DFT results

r²SCAN gives Ca2Au2Pb (P4/mbm) a modulus of rigidity (G) of 22 GPa and a modulus of elasticity of 59 GPa.
r²SCAN gives Sr2CuTe2F2 (P-4m2) a dip position in the reflection spectrum of 720 nm and a minimum reflectance of the dip of 1 %.